Within r²SCAN, MgP₄ (P2₁/c, monoclinic) is found to have a VB1–VB2 splitting of 0.50 eV.
CdP₂(100) on Y₃TaO₇(010) was studied in r2SCAN+rVV10 with HSE06 band edges, where its VBO (CdP₂ − Y₃TaO₇) equals 2.06 eV and its CBO (CdP₂ − Y₃TaO₇) equals -0.885 eV.
Ag₂Ni₂Pt₃ (I4/mmm, tetragonal) was studied in r²SCAN (remark: the magnetic order is undecided), where its max. atomic moment equals 1.03 μB, its magnetization equals 0.00 T, its magnitude of the spin polarization at the Fermi level equals 0.00 % and its energy of the lowest non-ferromagnetic order relative to the ferromagnetic state equals -2 meV per magnetic atom.
ordered Hf₀.₂Zr₀.₈Zn (P4/mmm, tetragonal) (-1.6% [100] uniaxial strain) was studied in HSE06, where its V/N equals 18.3 Å³/atom.
Within LDA, CuSe (Pmmn) is found to have a DOS near EF (about ±0.2 eV) of 0.475 states/eV per atom.
ZnGaAl4 (Cmcm) was studied in r²SCAN, where its unsigned quadrupole coupling constant (QCC) of Ga equals 16.7 MHz and its highest Ga NQR frequency equals 8.48 MHz.
Within r²SCAN, C₃N₅Y (P2₁/c, monoclinic) is found to have a density ρ of 3.61 g/cc, a signed distance to the hull of all other phases (positive above) of 29 meV atom⁻¹ and an atomization energy per atom of 6.20 eV atom⁻¹.
A (0001)-oriented surface of La₃Sb₅Zr (P6₃/mcm, hexagonal) (half a plane of ZrSb₂ termination above La₃Sb₃) was studied in r2SCAN+rVV10, where its mean in-plane tensile surface stress equals 0.0 N/m.
Within GGA-PBEsol, Al₄FeMn₃ (P4/mmm, tetragonal) ((110) biaxial strain, ε = +3%) is found to have a perpendicular strain ε⊥ along the (110) normal of -1.956 %.
KCl(100) covered by ScTaO₄(010) was studied in r2SCAN+rVV10, where its interfacial work of separation equals 0.38 J m⁻², its shortest film–substrate distance equals 2.64 Å and its dipole potential step across the interface equals 0.78 eV.
Within r2SCAN+U, Mg₃₀NbNiO₃₂ (P4/mmm, tetragonal) is found to have a valence band edge splitting ΔEv between spin channels of 3.61 eV and an opposite-spin CBM relative to the overall CBM of 0.74 eV.
FFeI₆Na₄ (F4̄3m, cubic) was studied in r2SCAN with spin–orbit coupling, where its MAE per unit volume equals -0.11 MJ/m³ and its E_MAE equals -0.33 meV per magnetic atom.